Calculated properties

crystal & symmetry & theory & unit cell volume [Å³] & number of atoms in the cell \\
\hline
Ag4SbSn & P4/mmm & HSE06 & 122.9 & 6 \\